Computed values

* monoclinic MnNpSe4 (P2/m): r2SCAN+rVV10 energy above the convex hull 130 meV atom⁻¹, energy of cohesion 4.23 eV atom⁻¹, density 6.65 g/cm³, energy of formation including the spin-orbit interaction -1.033 eV atom⁻¹